First-principles data

CuZr (Pm-3m) / revPBE / total spin moment: 0.00 μB/formula unit
TaNbFe₂Co₂Ga₂ (P4̄m2, no. 115) / MS2 (remark: another spin order may be lower) / total spin moment: 2.0 μB/formula unit